Simulation summary

- Sn4SiS4Se6 (P3m1): rVV10 softest optical mode frequency at q = 0 (negative if unstable) 13.83 cm-1